First-principles data

r2SCAN+rVV10 run on ordered Hg0.5Zn0.5Te (I-42d, no. 122), Hg–Zn antisite pair, charge: 0 finished: energy to exchange two nearby atoms = 0.11 eV
DFT (r2SCAN) run on ZnBeS2 (Cm, no. 8) finished: electrons per atom (filled shells, Zn 3d) = 10, band centre from the valence band top (filled shells, Zn 3d) = -6.20 eV, electrons per atom (filled shells, S 3p) = 4.9, band centre from the valence band top (filled shells, S 3p) = -2.79 eV
r2SCAN+D4 run on AlVO4 (P3_121, no. 152) finished: volume = 14.9 Å³ per atom
DFT (r2SCAN) run on HfCuSn (P6_3mc, no. 186), +2% strain applied along the [1-100] axis finished: lowest optical phonon at the zone centre (negative if imaginary) = 92.60 cm⁻¹